DFT results

1. fresnoite-type Rb$_2$V$_3$O$_8$: harmonic phonons (r2SCAN+U, with PBEsol+U's Born charges) phonon entropy at 298 K calculated with r²SCAN+U 326 J/(mol K), phonon heat capacity at 298 K in the harmonic approximation (r2SCAN+U) 244 J/(mol K), minimum phonon frequency over cell-doubling q-points calculated with r2SCAN+U (negative values indicate imaginary modes) 24 cm^-1, high-to-low edge ratio of the lowest vibrational band gap in r2SCAN with a Hubbard U correction (1 if no gap exists) 1.13, highest zone-centre mode frequency from r²SCAN+U, neglecting LO–TO splitting 1012 cm^-1, imaginary soft-mode frequency from r2SCAN with a Hubbard U correction (most negative value, 0 if none) 0 cm^-1
2. La$_5$RuTe$_2$ in Pbam, no. 55: r2SCAN+rVV10 energy above the convex hull 0.0 meV per atom, atomization energy per atom 5.15 eV/atom, electronic DOS g(E$_F$) 0.66 per eV per atom, unenhanced Sommerfeld coefficient γ 12.40 mJ/(mol K²), ρ 7.12 g cm⁻³, SOC-corrected formation energy -1.042 eV/atom